Computed values

crystal  symmetry  method  conduction-band effective mass parallel to the ab plane [mₑ]  electron effective mass along [001] [mₑ]
rhombohedral La6WO12  R-3  r2SCAN  12  11